Simulation summary

crystal  symmetry  system  functional  remark  result
CoPdB  #43  -  r2SCAN  -  magnetization 0.22 T; spin polarization P at the Fermi energy -36 %
ordered Ba₀.₇₅Sr₀.₁₈₇₅Ca₀.₀₆₂₅  #123  -  r2SCAN  -  incompressibility 10 GPa
Cs₄Rb₂Zn₂O₅  #12  -  r2SCAN  -  me* (DOS) 0.40 m₀; effective density of states in the conduction band at 300 K 6.4e+18 per cm³; energy separation to the next conduction band 1.22 eV; effective mass (holes) 14 m₀; density of states effective mass of holes 13 m₀; effective density of states in the valence band at 300 K 1.2e+21 per cm³
V5S8  C2/m  S migration by the vacancy mechanism, charge: -2, path: the easiest that leads in all three directions  r2SCAN on a learned potential's paths  -  3D migration barrier 2.13 eV
ordered Cs₀.₅Na₀.₅HgF₄  #2  -  r2SCAN  -  Cs-site Vzz -10.5 ×10²¹ V/m²; EFG asymmetry parameter η at the Cs site 0.50; modulus of the cesium nuclear quadrupole coupling e²Qq/h 0.868 MHz; highest ν_NQR(Cs) 0.181 MHz; Na-site Vzz 0.38 ×10²¹ V/m²; EFG asymmetry parameter η at the Na site 0.89
LiTaO₃ (lithium tantalate)  #63  -  r2SCAN  -  Bader partial charge averaged over Li sites 0.92 e; Bader partial charge averaged over Ta sites 3.06 e; Bader partial charge averaged over O sites -1.33 e
M'-type yttrium tantalate  -  -  r2SCAN with the gap of HSE06, with independent particles  -  imaginary refractive index k of the film at 193 nm 0.24; n (film, λ = 193 nm) 2.89
Ru₄Rh₂Pt₃  #12  -  r2SCAN  -  Ru 4d orbital occupancy per atom 7.1; EF-referenced center of mass of the occupied Ru 4d partial DOS -3.17 eV; Rh 4d orbital occupancy per atom 8.1; EF-referenced center of mass of the occupied Rh 4d partial DOS -3.19 eV; Pt 5d orbital occupancy per atom 8.8; EF-referenced center of mass of the occupied Pt 5d partial DOS -4.00 eV
Y2O3  Ia-3  C migration by the vacancy mechanism, bixbyite, on O's site, paired with a vacancy of O, charge -2  r2SCAN  At the highest saddle the closed shell isn't the lowest electronic state  3D migration barrier 2.42 eV; energy of the highest saddle point for an impurity jump 2.30 eV
MgGa2SiN4  I-42m  -  PBEsol  -  lowest Γ-point phonon frequency excluding acoustic modes (imaginary reported as negative) 205.3 cm^-1; mean phonon thermal conductivity κph at a temperature of 300 K 76.25 W m⁻¹ K⁻¹; lattice contribution to the thermal conductivity normal to the c axis at 300 K 78.97 W m⁻¹ K⁻¹; average lattice thermal conductivity of the isotopically pure crystal at 300 K 81.04 W m⁻¹ K⁻¹
FeZnPb₂O₆  #146  -1.5% [0001] uniaxial strain  r2SCAN  -  net spin moment 0.4 μB/atom
LaCo₂AsN  #63  (112) facet, outermost layer Co, subsurface As  r2SCAN  -  work function Φ 3.4 eV
C₁₃H₂₄N₂O  #13  -  r2SCAN + SOC  -  SOC-induced valence-band spin splitting 0.00 meV; valence-band spin-splitting coefficient α 0.00 eV Å; CB spin splitting 0.00 meV; conduction-band spin-splitting coefficient α 0.00 eV Å
Ag₃AsSe₄  #215  -  HSE06  doubtful  calculated electronic band gap 0.4 eV
Cu/Nb  -  -  r2SCAN  -  excess energy per unit interface area 0.506 J/m²; work of separation W_sep 3.27 J/m²
Nb₂Zn₃Al₃  #47  -  r2SCAN  -  unscreened Drude plasma frequency ħω_p 4.96 eV; minimum unscreened ħω_p over polarizations 4.90 eV; lowest plasmon energy ħω_pl 16.72 eV; percentage of solar radiation absorbed by an opaque slab 49 %; visible light transmission (VLT) through a 10 nm film 27 %; spectral extent of optical hyperbolicity 0.00 eV
Sr₂WN₃  #2  T = 300 K  r2SCAN  -  median mean free path Λ of thermal energy carriers 26 nm; κ-weighted median phonon speed 2.4 km/s; median relaxation time of heat-carrying phonons 9.4 ps
GdRh₂In  #123  -  r2SCAN  -  calculated electronic band gap 0.0 eV
SrAg₂SnSe₂S₂  #5  -  r2SCAN+rVV10  -  modulus of the sulfur nuclear quadrupole coupling e²Qq/h 18.9 MHz; highest ν_NQR(S) 10.1 MHz
BaMg5As4  P-3m1  O on As's site, site 2d at 1/3 2/3 0.39  r2SCAN with HSE06 band edges  -  (0/+1) level relative to the valence band maximum 1.37 eV; (0/+1) level's depth below the conduction band minimum 0.02 eV
BaAl₂GeSi  #156  -  r2SCAN  -  Ba 5p orbital occupancy per atom 5.9; EF-referenced center of mass of the occupied Ba 5p partial DOS -13.79 eV; Al 3p orbital occupancy per atom 1.9; EF-referenced center of mass of the occupied Al 3p partial DOS -4.24 eV; Ge 4s orbital occupancy per atom 1.4; EF-referenced center of mass of the occupied Ge 4s partial DOS -8.38 eV
Na₂C₆O₄Br₂·4H₂O  #2  -  r2SCAN+rVV10  -  Br 4p orbital occupancy per atom 5.0; bromine 4p band centre (filled states only, valence band top at zero) -3.03 eV
Hf₄FeAl  #124  -  r2SCAN  -  optical reflectivity R at 450 nm 46 %; optical reflectivity R at 550 nm 48 %; optical reflectivity R at 633 nm 51 %; optical reflectivity R at 650 nm 52 %
Tl₂MgMnO₆  #146  -  r2SCAN shifted to the HSE06 gap  -  n⊥c (λ = 589 nm) 2.71; real part of the refractive index for E ∥ c at 589 nm 2.52
Rb₂CdCl₃F  #71  -  r2SCAN+rVV10  -  Cd–F nearest-neighbor distance 2.21 Å; Cd–Cl nearest-neighbor distance 2.58 Å; Rb–Cl nearest-neighbor distance 3.24 Å
Ba2Mg2Al15  R-3m  -  r2SCAN  -  incompressibility 61 GPa
ordered Pd₂Ge₀.₅Si₀.₅  #99  -  LDA  -  average DOS within approximately ±0.2 eV of the Fermi level 0.171 states/eV per atom
Cr(NH₃)₂HP₂O₇·3H₂O  #2  -  HSE06  -  largest magnitude of the magnetisation integrated over one Cr-centred atomic sphere 2.46 Bohr magnetons
MnNi₅S  #123  -  r2SCAN  -  calculated electronic band gap 0.0 eV
Mg₂Al₃MoS₈  #166  -  r2SCAN  -  Bader partial charge averaged over Mg sites 1.68 e; Bader partial charge averaged over Al sites 2.36 e; Bader partial charge averaged over Mo sites 1.46 e; Bader partial charge averaged over S sites -1.49 e
LaCo4Sn6  I-42m  -  r2SCAN  -  net spin moment 0.2 μB/atom
SrCo₇F₁₆  #225  -  HSE06  -  mass density 5.03 g/cm^3; energy above the convex hull of competing phases 109 meV/atom